Computed values

## TiIr2 (space group Cmmm)
rSCAN results
density of states within about 0.2 eV of the Fermi level: 0.562 states/eV per atom

## Nb3W2Mo3 (space group Immm)
LDA results
density of states within about 0.2 eV of the Fermi level: 0.468 states/eV per atom

## CoAu2CuSn4 (space group P3m1)
AM05 results
density of states within about 0.2 eV of the Fermi level: 0.442 states/eV per atom

## Mn2RuSi (space group F-43m)
PBEsol+SOC results
remark: doubtful
density of states within about 0.2 eV of the Fermi level: 0.431 states/eV per atom
largest spin moment on one atom: 3.003 μB
largest orbital moment on one atom, in size: 0.021 μB